Computed values

TlCdO5As (space group C2/c)
functional: r²SCAN
average Tl Bader charge: 1.72 e
average Cd Bader charge: 1.40 e
average As Bader charge: 2.78 e
average O Bader charge: -1.18 e

C15H12N2O2S (space group P21)
functional: r2SCAN+rVV10
average C Bader charge: 0.25 e
average H Bader charge: 0.11 e
average O Bader charge: -1.19 e
average N Bader charge: -1.31 e
average S Bader charge: -0.03 e

Fr3KCl4 (space group Cmmm)
functional: r2SCAN+rVV10
average Fr Bader charge: 0.86 e
average K Bader charge: 0.87 e
average Cl Bader charge: -0.86 e

Ag2CuCa6 (space group Immm)
functional: r²SCAN
average Ca Bader charge: 1.09 e
average Cu Bader charge: -2.25 e
average Ag Bader charge: -2.14 e

Y6Ge3S14 (space group P3)
functional: r²SCAN
average Y Bader charge: 2.06 e
average Ge Bader charge: 1.23 e
average S Bader charge: -1.14 e

Y4GeSe2S (space group P2/m)
functional: r²SCAN
average Y Bader charge: 1.74 e
average Ge Bader charge: -2.19 e
average Se Bader charge: -1.55 e
average S Bader charge: -1.68 e

Ru5CoNb2B2 (space group P4/mbm)
functional: r²SCAN
average Nb Bader charge: 1.38 e
average Co Bader charge: 0.24 e
average Ru Bader charge: -0.48 e
average B Bader charge: -0.29 e

MgHg2 (space group I4/mmm)
functional: r²SCAN
average Mg Bader charge: 1.55 e
average Hg Bader charge: -0.78 e

SnTiTe6 (space group C2/m)
functional: r2SCAN+rVV10
average Ti Bader charge: 1.43 e
average Sn Bader charge: 0.55 e
average Te Bader charge: -0.33 e

Au2RhBa6 (space group Pnnm)
functional: r²SCAN
average Ba Bader charge: 0.87 e
average Rh Bader charge: -1.95 e
average Au Bader charge: -1.64 e

Ga4AuAg4 (space group I4/mmm)
functional: r²SCAN
average Ag Bader charge: -0.04 e
average Au Bader charge: -0.49 e
average Ga Bader charge: 0.16 e

WMnPd6 (space group P4/mmm)
functional: r²SCAN
average W Bader charge: 1.16 e
average Mn Bader charge: 0.93 e
average Pd Bader charge: -0.35 e

Sr2Pd4In3Ga (space group P-4m2)
functional: r²SCAN
average Sr Bader charge: 1.43 e
average Pd Bader charge: -0.94 e
average In Bader charge: 0.25 e
average Ga Bader charge: 0.12 e

C14H16N2O8Zn (space group P-1)
functional: r2SCAN+rVV10
average N Bader charge: -0.73 e
average H Bader charge: 0.24 e
average Zn Bader charge: 1.44 e
average C Bader charge: 0.37 e
average O Bader charge: -1.13 e

Cs3SiTe3 (space group C2/m)
functional: r2SCAN+rVV10
average Cs Bader charge: 0.76 e
average Si Bader charge: 0.74 e
average Te Bader charge: -1.01 e

RuNi3Ti8 (space group P4/mmm)
functional: r²SCAN
average Ti Bader charge: 0.79 e
average Ni Bader charge: -1.43 e
average Ru Bader charge: -1.66 e